Simulation summary

Calculations on SnGaAg2La [P4/nmm] with r2SCAN yield a formation energy relative to the convex hull of 49 meV/atom, a cohesive energy of 3.61 eV per atom, a DOS(EF) of 0.37 per eV per atom, a γ_bare of 4.40 mJ/(mol K²), a mass per unit volume of 7.89 g/cm³ and a SOC-corrected formation energy of -0.459 eV per atom.
Calculations on RbCs2As2 [C2/c] with r²SCAN+rVV10 yield a formation energy relative to the convex hull of 52 meV/atom, a cohesive energy of 2.22 eV per atom, a DOS(EF) of 0.19 per eV per atom, a γ_bare of 2.25 mJ/(mol K²) and a mass per unit volume of 4.19 g/cm³.
With r2SCAN, we obtain for SnIn5La6 [Cmmm] a formation energy relative to the convex hull of 49 meV/atom, a cohesive energy of 3.90 eV per atom, a DOS(EF) of 0.40 per eV per atom, a γ_bare of 11.4 mJ/(mol K²), a mass per unit volume of 6.83 g/cm³ and a SOC-corrected formation energy of -0.671 eV per atom.
With r²SCAN+U+rVV10, we obtain for Rb6Mn3Br14 [P3] a formation energy relative to the convex hull of 59 meV/atom, a DOS(EF) of 0.27 per eV per atom, a γ_bare of 14.5 mJ/(mol K²) and a mass per unit volume of 3.59 g/cm³.
With r2SCAN, we obtain for Zn2AgLa5 [Ibam] a formation energy relative to the convex hull of 43 meV/atom, a cohesive energy of 3.39 eV per atom, a DOS(EF) of 0.99 per eV per atom, a γ_bare of 18.64 mJ/(mol K²) and a mass per unit volume of 6.42 g/cm³.
With r2SCAN, we obtain for Pb3Li8 [R-3m] a formation energy relative to the convex hull of 0.0 meV/atom, a cohesive energy of 2.31 eV per atom, a DOS(EF) of 0.19 per eV per atom, a γ_bare of 5.0 mJ/(mol K²), a mass per unit volume of 5.41 g/cm³ and a SOC-corrected formation energy of -0.415 eV per atom.
Calculations on ZnCd3Rb2F12 [R-3m] with r2SCAN yield a formation energy relative to the convex hull of 67 meV/atom, a cohesive energy of 3.24 eV per atom, a DOS(EF) of 0.24 per eV per atom, a γ_bare of 10.3 mJ/(mol K²) and a mass per unit volume of 4.09 g/cm³.
Calculations on Ga3Ti [I4/mmm] with r2SCAN yield a formation energy relative to the convex hull of 5 meV/atom, a cohesive energy of 3.69 eV per atom, a DOS(EF) of 0.27 per eV per atom, a γ_bare of 2.52 mJ/(mol K²) and a mass per unit volume of 6.95 g/cm³. As measured, Ga3Ti (tetragonal, I4/mmm) has a Sommerfeld coefficient of 3.6 mJ/(mol K²).